CoTe2 (P63mc); r2SCAN+rVV10; mean Bader basin volume (Co): 11.9 Å³; mean Bader basin volume (Te): 28.5 Å³
Rh(001) coating on Si3N4(0001) (β-silicon nitride structure); r2SCAN+rVV10; spacing: 1.53 Å
YCuGa6 (P4/mmm); r2SCAN meta-GGA; width of hyperbolic range: 0.00 eV; mean interband ε2 from 800 to 2500 nm: 59
zircon-type HfO4Si, Zr_Si; DD-RSH-CAM; transition level above valence band (-2/-3): 8.17 eV; transition level below conduction band (-2/-3): 0.75 eV; transition level above valence band (-3/-4): 8.42 eV; transition level below conduction band (-3/-4): 0.50 eV
Ag2P3 (#12); r2SCAN meta-GGA (remark: without LO-TO splitting); highest zone-center phonon: 468 cm⁻¹
NaMn3AlO8 (P21); HSE06 hybrid DFT (remark: the magnetic order is undecided); largest atomic moment: 2.57 μB; magnetisation: 0.00 T; lead of parallel spins over the best other order: -12 meV per magnetic atom
BPdRh2Sc (#123); r2SCAN meta-GGA; bulk modulus: 200 GPa
AsBaBiCa2 (#99), holes; HSE06 + SOC; highest power factor over relaxation time (300 K): 6.7 ×10¹⁰ W/(m K² s); highest power factor over relaxation time (600 K): 15 ×10¹⁰ W/(m K² s); highest power factor over relaxation time (900 K): 17 ×10¹⁰ W/(m K² s)
O7Rb2W2 (#14); r2SCAN meta-GGA; calculated band gap: 2.97 eV
Br6RbTlU (#163); r2SCAN+U; energy above hull: 29 meV/atom; density: 4.34 g/cm³
PrCuSn (P63/mmc); r2SCAN meta-GGA; reflectance (450 nm): 35 %; reflectance (550 nm): 37 %; reflectance (633 nm): 45 %; reflectance (650 nm): 47 %
Ga3Ge2NbO14Sr3 (#150); r2SCAN meta-GGA; highest phonon frequency: 833 cm-1; highest longitudinal phonon frequency at gamma: 833 cm-1; mean phonon frequency: 360 cm-1; Debye temperature of the mean phonon frequency: 690 K; widest phonon gap: 40 cm-1; zero point energy: 66.9 meV/atom
FeO4Pt (#65); r2SCAN+U; magnetic moment: 0.00 μB per atom
CsNaP3 (Fmmm); r2SCAN+rVV10 shifted to the HSE06 gap; calculated onset above band gap: 0.63 eV; onset of direct absorption at 10 per μm: 1.87 eV; direct absorption at 589 nm: 24 per μm; efficiency of an ideal solar cell 0.5 μm thick by direct absorption: 11.0 %
Li2TiTaIr2Ga2 (P-4m2); r2SCAN meta-GGA; electrons per atom (filled shells, Ga 4s): 1.2; band centre from the Fermi level (filled shells, Ga 4s): -6.94 eV; electrons per atom (filled shells, Ga 4p): 2.7; band centre from the Fermi level (filled shells, Ga 4p): -2.82 eV
RbNa3Li12Si4O16 (I4/m); r2SCAN meta-GGA; electron mass (in the ab plane): 0.55 m_e; electron mass (along c): 0.58 m_e